Computed values

crystal; symmetry; system; functional; remark; result; lab value
ZrO2-doped SiO2 glass (11 mol% ZrO2); -; -; r²SCAN+rVV10; "a learned potential made the glass; the cells have voids"; "Cahill-Pohl minimum thermal conductivity at 300 K 0.97 W/(m K); Cahill-Pohl minimum thermal conductivity at high temperature 1.1 W/(m K); longitudinal speed of sound 5.45 km/s; transverse speed of sound 3.29 km/s"; -
Be2HgZnTeSe3; Cm; (001) biaxial strain, ε = +0.8%; DFT (r2SCAN); -; "lattice constant a 27.85 Å; lattice constant b 4.009 Å; lattice constant c 6.841 Å; density 5.832 g/cm³; mean distance to the nearest neighbour 2.397 Å; shortest distance from Be to its first shell of neighbours 2.254 Å"; -
Zn3STe2; Cc; -; hybrid DFT (HSE06); -; computed band gap 2.21 eV; -
TiRh5Ga2; I4/mmm; -; DFT (r2SCAN); -; "electrons per atom (filled shells, Ti 3d) 2.7; band centre from the Fermi level (filled shells, Ti 3d) -2.44 eV; electrons per atom (filled shells, Rh 4d) 8.3; band centre from the Fermi level (filled shells, Rh 4d) -2.89 eV; electrons per atom (filled shells, Ga 4s) 1.0; band centre from the Fermi level (filled shells, Ga 4s) -7.80 eV"; -
Ba2InSn3; Fmmm; -; DFT (r2SCAN); -; "permittivity at 633 nm (ε1) 1.6; permittivity at 633 nm (ε2) 17"; -
2H-CuScO2; -; -; r²SCANh, of the electrons alone, at long wavelengths; -; "birefringence 0.194; refractive index 2.235"; -
Y6Cu2AlIn3; I4mm; -; PET-MAD-S 1.6 (machine-learned potential); -; lowest optical phonon at the zone centre (negative if imaginary) 58.20 cm⁻¹; -
La2CoSn2; C2/m; -; DFT (r2SCAN); -; "states at the Fermi level per eV per atom of its element (La 5d) 0.34; states at the Fermi level per eV per atom of its element (La 4f) 0.044; states at the Fermi level per eV per atom of its element (Co 3d) 0.40; states at the Fermi level per eV per atom of its element (Sn 5s) 0.008; states at the Fermi level per eV per atom of its element (Sn 5p) 0.18"; -
In2O3-ZnO glass (42.9 mol% In2O3, balance ZnO); -; -; r²SCAN+rVV10; a learned potential made the glass; "harmonic heat capacity (500 K) 0.454 J/(g K); harmonic heat capacity (600 K) 0.466 J/(g K)"; -
AgInF5; Immm; -; DFT (r2SCAN); -; "electrons per atom (filled shells, F 2p) 5.6; band centre from the valence band top (filled shells, F 2p) -2.58 eV"; -
fcc Ar; Fm-3m; -; HSE06+D3; -; computed band gap 10.19 eV; band gap 14.17 eV (solid, exciton absorption spectrum)
RhPdZnIn; Pmmm; -; DFT (r2SCAN); -; "elastic constant (C11) 202 GPa; elastic constant (C12) 149 GPa; elastic constant (C13) 141 GPa; elastic constant (C22) 248 GPa; elastic constant (C23) 101 GPa; elastic constant (C33) 241 GPa"; -